At the r2SCAN meta-GGA level, lithium scandium sulfide (LiScS2) [Pm] shows an E_f of -1.99 eV per atom.
According to SCAN, Pt6GeSi2 [P-6] (remark: doubtful: it includes the strain energy of another functional's geometry) has an E_f of -0.63 eV per atom.
At the r2SCAN meta-GGA level, AlSbTe [Pnma] shows an E_f of -0.34 eV per atom.
According to DFT (PBEsol), K2NbO3F [I4mm] has an E_f of -2.63 eV per atom.
At the r2SCAN meta-GGA level, DyBi3O6 [R-3] shows an E_f of -1.87 eV per atom.
At the r2SCAN meta-GGA level, ZrCuP [Pnma] shows an E_f of -0.90 eV per atom.
At the r2SCAN meta-GGA level, calcium aluminum germanide (CaAlGe) [P-6m2] shows an E_f of -0.52 eV per atom.
According to r2SCAN meta-GGA, lanthanum ruthenium silicide (LaRuSi) [P4/nmm] has an E_f of -0.85 eV per atom.
At the r2SCAN meta-GGA level, intermetallic BaZrBi [I4/mmm] shows an E_f of -0.62 eV per atom.
At the r²SCAN+rVV10 level, Hf8B3Te6 [R-3m] shows an E_f of -0.84 eV per atom.
At the r2SCAN meta-GGA level, intermetallic Mn2WAl [Fm-3m] shows an E_f of -0.08 eV per atom.
At the r²SCAN+U level, strontium neodymium iron oxide (Sr2NdFeO5) [Ima2] shows an E_f of -2.89 eV per atom.
At the r²SCAN+rVV10 level, silver tantalum chloride (AgTaCl7) [P-1] shows an E_f of -1.27 eV per atom.
According to r2SCAN meta-GGA, sodium zirconium technetium hydride (NaZrTcH6) [P4/nmm] has an E_f of -0.42 eV per atom.
At the r²SCAN+rVV10 level, NaBe2(BO3)F2 [R-3c] shows an E_f of -3.00 eV per atom.
At the DFT (PBE) level, intermetallic KAu2Al2 [I4/mmm] shows an E_f of -0.34 eV per atom.